- Al$_3$InN$_4$ (aluminum indium nitride) [P$\bar{4}$3m, #215]: r2SCAN+D3(BJ) cell volume V 91.67 Å³, number of atoms in the cell 8
- Na$_2$BiSb (sodium bismuth antimonide) [P4/mmm, #123]: r2SCAN+rVV10 cell volume V 106.0 Å³, number of atoms in the cell 4
- CsAgGeF$_6$ [P312, #149]: DFT (PBEsol) cell volume V 177.4 Å³, number of formula units Z 1
- LaBi$_3$S$_6$ (lanthanum bismuth sulfide) [P2$_1$/m, #11]: r2SCAN+rVV10 cell volume V 519.2 Å³, number of atoms in the cell 20
- BaLa$_2$ZrO$_6$ (barium lanthanum zirconium oxide) [R3, #146]: SevenNet-l3i5 (machine-learned potential) cell volume V (hexagonal axes, 30 atoms) 523.5 Å³
- CdZnS$_2$ (cadmium zinc sulfide) [Pna2$_1$, #33]: DFT (PBEsol) cell volume V 349.3 Å³, number of formula units Z 4
- MgTiSe$_3$ (magnesium titanium selenide) [R$\bar{3}$, #148]: DFT (r2SCAN) cell volume V (hexagonal axes) 667.2 Å³, number of formula units Z 6, volume per atom 22.24 Å³
- InAgSe$_2$ (indium silver selenide) [P2/m, #10]: DFT (PBEsol) cell volume V (8 atoms) 193.5 Å³
- RbPbTlBr$_6$ (rubidium lead thallium bromide) [P312, #149]: hybrid DFT (HSE06) cell volume V (Z = 1) 373.3 Å³, volume per atom 41.48 Å³
- intermetallic NiCu$_2$ [Fm$\bar{3}$m, #225]: DFT (r2SCAN) cell volume V 158.0 Å³, number of atoms in the cell 12
- lithium niobate-type zinc metagermanate: WC cell volume V (hexagonal axes) 288.1 Å³, number of atoms in the cell 30, volume per atom 9.603 Å³
- intermetallic LaCu$_2$ [P6/mmm, #191]: DFT (LDA) cell volume V 57.32 Å³, number of formula units Z 1